First-principles data

With DFT (PBEsol), we obtain for Cu1 Mn2 Mo1 O6 in R3 a DOS within ~0.2 eV of E_F of 0.425 states/eV per atom, a spin polarization ratio near the Fermi energy of -65.16 % and a largest on-site spin moment of 3.658 μ_B.
Calculations on SeS (selenium monosulfide) in P1 with HSE06+D3 yield a calculated minimum direct band gap of 3.062 eV.
Calculations on Ge2 La1 O7 Sc1 in C2 with DFT (r2SCAN) yield a frequency of the strongest IR mode of 740 cm⁻¹, an IR intensity of the most intense mode of 1306 km/mol, a total intensity of the IR-active modes of 9137 km/mol and a highest polar longitudinal optical phonon frequency of 862 cm⁻¹.
Calculations on B3 Li1 N6 Na2 Y2 in Pn-3m with PBEsol, at the ground state's structure yield an estimated energy separation from the Ce³⁺ 5d state to the conduction band minimum of 0.07 eV.
Calculations on Mn1 Sc2 Se4 in Fd-3m with r2SCAN and PBEsol+U yield a highest polar longitudinal optical phonon frequency of 298 cm⁻¹.
With r2SCAN+SOC, we obtain for NiSe5 in Cmmm a m_L(Ni) with spins along the c direction of 0.028 μ_B.
With DFT (r2SCAN), we obtain for Sc2CoSi3 in Cm a Co–Si nearest-neighbor distance of 2.23 angstrom and a Sc–Si nearest-neighbor distance of 2.72 angstrom.
Calculations on BaAu2F8 in I-4 with hybrid DFT (HSE06) yield a calculated band gap E_g of 4.8 eV.